We ran r2SCAN meta-GGA on amorphous Co44Fe43B13 (remark: a learned potential made the glass) and found that its phonon contribution to the entropy at 300 K is 3.26 k_B per atom and its zero-point energy (ZPE) is 43.9 meV atom⁻¹.
When amorphous Si76Al24 oxynitride with 18% N is calculated with r2SCAN+rVV10 (remark: a learned potential made the glass), the phonon contribution to the entropy at 300 K is 1.58 k_B per atom and the zero-point energy (ZPE) is 103 meV atom⁻¹.
When a-HfZrLaOx (Hf:Zr:La = 61:21:18) is calculated with r2SCAN+rVV10 (remark: a learned potential made the glass), the phonon contribution to the entropy at 300 K is 2.55 k_B per atom and the zero-point energy (ZPE) is 64.5 meV atom⁻¹.
We ran r2SCAN+rVV10 on a-Ge–Sb–Se (14 at.% Ge, 22 at.% Sb and 64 at.% Se) (remark: a learned potential made the glass) and found that its phonon contribution to the entropy at 300 K is 5.14 k_B per atom and its zero-point energy (ZPE) is 25.1 meV atom⁻¹.
When amorphous Co63Zr14Ta12Fe11 is calculated with r2SCAN meta-GGA (remark: a learned potential made the glass; some cells are partly ordered), the phonon contribution to the entropy at 300 K is 3.94 k_B per atom and the zero-point energy (ZPE) is 32.3 meV atom⁻¹.
We ran r2SCAN meta-GGA on amorphous Co–Si–B alloy (75 at.% Co, 15 at.% Si and 10 at.% B) (remark: a learned potential made the glass; some cells are partly ordered) and found that its phonon contribution to the entropy at 300 K is 3.08 k_B per atom and its zero-point energy (ZPE) is 46.4 meV atom⁻¹.
We ran r2SCAN meta-GGA on amorphous Co–Ni–Hf alloy (59 at.% Co, 22 at.% Ni and 19 at.% Hf) (remark: a learned potential made the glass; some cells are partly ordered) and found that its phonon contribution to the entropy at 300 K is 3.96 k_B per atom and its zero-point energy (ZPE) is 32.5 meV atom⁻¹.
We ran r2SCAN+rVV10 on amorphous Si69Zr24B7 oxynitride with 30% N (remark: a learned potential made the glass) and found that its phonon contribution to the entropy at 300 K is 1.70 k_B per atom and its zero-point energy (ZPE) is 99.3 meV atom⁻¹.
When a-SiAlSrBOx (Si:Al:Sr:B = 58:24:11:7) is calculated with r2SCAN+rVV10 (remark: a learned potential made the glass), the phonon contribution to the entropy at 300 K is 1.84 k_B per atom and the zero-point energy (ZPE) is 98.7 meV atom⁻¹.
We ran r2SCAN+rVV10 on a-TaTeOx (Ta:Te = 74:26) (remark: a learned potential made the glass) and found that its phonon contribution to the entropy at 300 K is 2.54 k_B per atom and its zero-point energy (ZPE) is 69.5 meV atom⁻¹.
When a-SiBaZrOx (Si:Ba:Zr = 58:26:16) is calculated with r2SCAN+rVV10 (remark: a learned potential made the glass), the phonon contribution to the entropy at 300 K is 2.26 k_B per atom and the zero-point energy (ZPE) is 85.6 meV atom⁻¹.
When amorphous In74Si18Sn8 oxide is calculated with r2SCAN+rVV10 (remark: a learned potential made the glass), the phonon contribution to the entropy at 300 K is 2.49 k_B per atom and the zero-point energy (ZPE) is 69.6 meV atom⁻¹.
When amorphous Ge28Se39S33 is calculated with r2SCAN+rVV10 (remark: a learned potential made the glass), the phonon contribution to the entropy at 300 K is 4.32 k_B per atom and the zero-point energy (ZPE) is 35.3 meV atom⁻¹.
We ran r2SCAN+rVV10 on a-SiAlCaOx (Si:Al:Ca = 49:34:17) (remark: a learned potential made the glass) and found that its phonon contribution to the entropy at 300 K is 1.82 k_B per atom and its zero-point energy (ZPE) is 94.4 meV atom⁻¹.
We ran r2SCAN meta-GGA on amorphous Ti–Al–P alloy (65 at.% Ti, 17 at.% Al and 18 at.% P) (remark: a learned potential made the glass) and found that its phonon contribution to the entropy at 300 K is 3.08 k_B per atom and its zero-point energy (ZPE) is 44.3 meV atom⁻¹.
We ran r2SCAN+rVV10 on a-TiZrTaOx (Ti:Zr:Ta = 50:35:15) (remark: a learned potential made the glass) and found that its phonon contribution to the entropy at 300 K is 2.16 k_B per atom and its zero-point energy (ZPE) is 72.4 meV atom⁻¹.